HSE06 run on MgHfN2 (I4_1/amd, no. 141), +3.6% uniaxial strain along [100], other dimensions held finished: calculated band-gap energy = 1.8 eV
PBEsol run on Sr2CuAgP2 (P-6m2, no. 187) finished: calculated band-gap energy = 0.0 eV
HSE06 run on Rb3U3SnSe8 (R-3m, no. 166) finished: calculated band-gap energy = 0.7 eV
HSE06 run on YBi15O24 (Pm, no. 6) finished: calculated band-gap energy = 2.6 eV
HSE06 run on K4SiO4 (P2_1/c, no. 14) finished: calculated band-gap energy = 4.7 eV
HSE06 run on Hg2Zn3S3Se2 (R3m, no. 160) finished: calculated band-gap energy = 0.9 eV
sX-LDA run on H6SeSBr2 (R3m, no. 160), +1% biaxial strain in the (0001) plane, other dimensions held finished: calculated band-gap energy = 4.9 eV
HSE06 run on LiYHf2N4 (Cmcm, no. 63) finished: calculated band-gap energy = 1.0 eV